Simulation summary

PBEsol run on TaRhAu₂ [P4/mmm, no. 123] finished: lowest optical phonon at the zone centre (negative if imaginary) = 40.08 cm⁻¹
r2SCAN run on CaPtPb [Pnma] finished: bulk modulus = 74 GPa